DFT results

[r2SCAN+rVV10 with HSE06 band edges] monolayer PtTeS stacked on monolayer MoTe2 (remark: unreliable, as it has next to no gap; this method failed a lab check: barrier for holes): barrier height for holes going from MoTe2 to PtTeS = 1.02 eV
[r2SCAN+U] rhombohedral Sr6ScCr(BO3)6 (R-3): volume = 11.9 Å³/atom
[r2SCAN+rVV10] Nb6Ga3N2 (P63/mcm), partner: Zn(0001): r2SCAN+rVV10 work of adhesion W_ad with Zn(0001) = 1.99 J m-2, r2SCAN+rVV10 wetting ratio with Zn(0001) = 1.67, interface energy with Zn(0001) (r2SCAN+rVV10) = 1.06 J m-2
[r2SCAN+rVV10] C15H18N2O3 (P21): number of 2p electrons per carbon atom in filled states = 2.7, centroid of the occupied C 2p PDOS (E_VBM = 0) = -5.15 eV, number of 1s electrons per hydrogen atom in filled states = 0.6, centroid of the occupied H 1s PDOS (E_VBM = 0) = -5.78 eV, number of 2p electrons per oxygen atom in filled states = 4.7, centroid of the occupied O 2p PDOS (E_VBM = 0) = -4.52 eV
[r2SCAN and HSE06] glaserite-type Rb3NaRu2O8: electronic contribution to the dielectric constant = 2.85, optical refractive index = 1.69, birefringence Δn = 0.032, sub-bandgap reflectance = 0.065, α_e = 22.8 Å³ per formula unit, max. polar LO freq. = 890 1/cm
[DFT-r2SCAN] triclinic AmSi2O2N2 (P1): number of 2p electrons per oxygen atom in filled states = 4.9, centroid of the occupied O 2p PDOS (E_VBM = 0) = -6.30 eV, number of 2p electrons per nitrogen atom in filled states = 4.5, centroid of the occupied N 2p PDOS (E_VBM = 0) = -7.13 eV
[DFT-PBEsol] monoclinic La4N2Se3 (C2/c): computed bandgap energy = 1.54 eV
[r2SCAN+U] monoclinic Na2CoGeO4 (Pc), (0 1 1) surface plane, a half-occupied layer of Na termination above Na and O, from the bulk band edges: E_vac − E_CBM = 1.76 eV
[DFT-PBEsol] orthorhombic Ti2Cu3Ni (Cmmm): enthalpy of formation = -0.04 eV atom⁻¹
[DFT-r2SCAN] Ge3(PO4)F3 (P1): ratio of bulk to shear moduli (K/G) = 1.38, v_l = 2.73 km s⁻¹, shear sound velocity = 1.66 km s⁻¹, average speed of sound = 1.84 km s⁻¹, Debye characteristic temperature = 215 K, amorphous limit of the lattice thermal conductivity = 0.52 W/(m·K)
[DFT-PBEsol] orthorhombic Ca2MgSe3 (Immm): lowest ω_opt(Γ) (< 0 if imaginary) = 89.20 1/cm, average high-frequency dielectric constant = 6.150, photon energy at which the absorption coefficient reaches 10 μm⁻¹ = 3.280 eV, spectral reflectance at 589 nm = 22.95 %, n at 589 nm = 2.840, 589 nm extinction coefficient = 0.000
[DFT-r2SCAN] triclinic NaMg2Si3O8(OH) (P-1): shear modulus of elasticity = 63 GPa, tensile modulus = 159 GPa
[DFT-r2SCAN] orthorhombic VNiSi (Pnma), (0 1 0) surface plane, 3.5 Å thin film (remark: doubtful): work function Φ = 4.60 eV
[DFT-r2SCAN] PdSn4 on 4H-SiC(0001): interfacial energy per unit area (γ_int) = 1.44 J m-2
[r2SCAN + spin-orbit coupling] filled skutterudite ThOs4As12, electrons in the conduction band (remark: The undoped crystal's own electrons and holes change the coefficient by 10 μV/K or more up to 10¹⁹ per cm³ at 600 K and up to 10²⁰ at 900 K, and the second set's often at heavier doping and lower temperature too. Those values, of which some even have their sign reversed, hang on the gap, and on giving electrons and holes the same relaxation time. r2SCAN usually makes a gap too narrow. HSE06 gives these bands a gap of 0.65 eV): Seebeck coefficient (1e+18 cm⁻³ doping, 900 K) = 185 uV/K, Seebeck coefficient (1e+19 cm⁻³ doping, 900 K) = 1 uV/K, Seebeck coefficient (1e+20 cm⁻³ doping, 900 K) = -373 uV/K, Seebeck coefficient (1e+21 cm⁻³ doping, 900 K) = -206 uV/K
[DFT-HSE06] LaBiCu2O2S2 (P4mm), S vacancy, site 1a at 0 0 0.51 (remark: further charges may be stable): (+2/0) thermodynamic transition level above the valence band edge = 0.74 eV, (+2/0) thermodynamic transition level below the conduction band edge = 0.67 eV
[DFT-r2SCAN] rhombohedral Y4Ag2InGa (R-3m), neutral Ga_Y defect (14-fold site), relative to the pure elements, supercell of 32 atoms: energy of formation = 1.10 eV
[DFT-r2SCAN] orthorhombic Ti3RhSi3 (Cmcm): maximum ρλ over the transport axes = 33.1 ×10⁻¹⁶ Ω m²
[DFT-r2SCAN] orthorhombic CaAg2In4 (Pnma): ⟨V_Bader⟩(Ca) = 15.1 Å^3, ⟨V_Bader⟩(Ag) = 23.6 Å^3, ⟨V_Bader⟩(In) = 25.7 Å^3
[WC] trigonal Pt7Au2 (P-31m), (10-10) surface plane, 8.4 Å thin film: mean density of states in a window of roughly ±0.2 eV centred on E_F = 1.583 states/eV per atom
[DFT-r2SCAN] Pd2PtZn6 (C2/c): enthalpy of formation = -0.47 eV atom⁻¹
[DFT-r2SCAN] monoclinic Sr8PtAg2 (C2/m): Sr-4d N(E_F) per eV per Sr atom = 0.70, Pt-5d N(E_F) per eV per Pt atom = 0.057, Ag-4d N(E_F) per eV per Ag atom = 0.023
[DFT-r2SCAN] orthorhombic CaZn5 (Pnma): reflectance dip wavelength = 720 nm, reflectivity at the dip = 59 %
[HSE06 + spin-orbit coupling] rhombohedral ZnInPS (R3m): intrinsic Seebeck coefficient at 900 K = -490 uV/K
[DFT-r2SCAN] orthorhombic MnCu4Ga (Cmmm): σ_abs/V for a small spherical nanoparticle in water at λ = 400–700 nm = 20 μm²/μm³, σ_abs/V for a small spherical nanoparticle in water at λ = 700–1350 nm = 5.5 μm²/μm³
[r2SCAN+U] rhombohedral NiScF6 (R-3): shear modulus of elasticity = 33.9 GPa, tensile modulus = 69.1 GPa, Poisson coefficient = 0.02, crystallographic density D_x = 3.48 g cm⁻³, bulk modulus −V(∂P/∂V) = 18.5 GPa, universal anisotropy factor A_U = 4.0
[r2SCAN+rVV10] monoclinic Li2HgPuCl8 (P2/m): spontaneous magnetization = 0.16 T
[r2SCAN+U] Cr5O9 (P-1): net magnetization = 0.86 Bohr magnetons per atom
[DFT-r2SCAN] Ni3Cu (Pmmm): maximum ρλ over the transport axes = 7.77 ×10⁻¹⁶ Ω m², spin polarisation of the current = 56 %
[SevenNet-l3i5+D3(BJ) (machine-learned potential)] BaCaF2 (R-3m): bulk modulus B_0 = 34 GPa
[HSE06 + spin-orbit coupling] M-diniobium pentoxide (I4/mmm), electrons in the conduction band: Seebeck coefficient (1e+18 cm⁻³ doping, 600 K) = -501 uV/K, Seebeck coefficient (1e+19 cm⁻³ doping, 600 K) = -304 uV/K, Seebeck coefficient (1e+20 cm⁻³ doping, 600 K) = -123 uV/K
[DFT-r2SCAN] monoclinic RhGeSb (P21/c): maximum ρλ over the transport axes = 23.9 ×10⁻¹⁶ Ω m²